First-principles data

We ran r2SCAN+rVV10 on monoclinic CeCl₃F in C2/m, monoclinic and found that its shortest Ce–F distance is 2.18 Å and its shortest Ce–Cl distance is 2.65 Å.
We ran r2SCAN+rVV10 on hexagonal Ba₂PtAuAs₂ in P6̄m2, hexagonal and found that its dip position in the reflection spectrum is 390 nm and its reflectivity at the dip wavelength is 28 %.
When monoclinic LaV(PO₄)₂ in C2/m, monoclinic is calculated with r2SCAN+U, the hole effective mass along the b axis is 4.2 m₀ and the m* of holes at 8° from the a-axis is 11 m₀.
We ran r2SCAN+rVV10 on triclinic Ag₂BiAuCl₆ in P1, triclinic and found that its E_hull is 55 meV atom⁻¹, its atomisation energy per atom is 2.83 eV/atom, its mass density is 5.20 g/cc and its SOC-corrected formation energy is -0.727 eV/atom.
When a film of a-Ge₀.₈B₀.₂O₁.₉ on GaN is calculated with r2SCAN with hybrid band edges (remark: a learned potential made the glass), the valence band offset (barrier for holes from GaN into Ge₀.₈B₀.₂O₁.₉) is 2.565 eV.
We ran DFT (r2SCAN) on hexagonal YSc₂Al₉ in P6₃/mmc, hexagonal and found that its formation energy per atom is -0.44 eV/atom.
When the (112̄0) surface of rhombohedral TiNb₃Te₃I₅ in R3m, rhombohedral is calculated with r2SCAN+rVV10, the surface energy σ is 0.49 J/m2.
When Si-terminated X1 oxyorthosilicate-structured La₂SiO₅(010) covered by Na(110) is calculated with r2SCAN+rVV10, the metal–substrate distance is 1.70 Å.
We ran DFT (LDA) on the (100) surface of La3Mn2N5 in Immm (5.4 Å film) (remark: not the ground state) and found that its electronic DOS in a window of about ±0.2 eV centered on the Fermi energy is 0.501 states/eV per atom, its spin polarization around the Fermi energy is 29.18 % and its maximum local spin moment is 2.591 Bohr magnetons.
When Mg2In in I4/mmm is calculated with DFT (PBEsol), the lowest optical phonon frequency at Γ (imaginary shown as negative) is 103.3 cm-1, the phonon contribution to the basal-plane electrical resistivity at 300 K is 4.854 micro-ohm cm, the phonon-limited resistivity along the c axis at 300 K is 5.798 micro-ohm cm, the EPC constant λ is 0.397 and the electron mean free path at 300 K is 17.04 nm.
When triclinic C₁₄H₁₂Cl₆Si₂ in P1̄, triclinic (+0.5% biaxial strain in the (001) plane) is calculated with HSE06+D3, the unit-cell edge length a is 6.472 Å, the lattice parameter b is 8.665 Å, the lattice parameter c is 9.493 Å, the mass density is 1.599 g/cc, the mean distance to the closest neighbouring atom is 1.318 Å and the minimum first-shell distance around C is 1.082 Å.
We ran r2SCAN+U on CrVO4 in Pmn21 and found that its magnetic polarization J is 0.59 T.